Ca2Bi2O2S3 in C2/m, #12 | r2SCAN + spin-orbit coupling | undoped Seebeck coefficient with scattering by density of states (900 K) 354 μV/K
V2Al3 in C2/m, #12 | r²SCAN (remark: metallic, and in good metals electrons carry most of the heat) | electronic thermal conductivity by Wiedemann Franz at 300 K 45 W/(m K) | bulk over shear modulus 1.46 | longitudinal sound speed 7.96 km/s | transverse sound speed 4.76 km/s | mean sound speed 5.27 km/s | Debye temperature 645 K | minimum lattice thermal conductivity 1.6 W/(m K)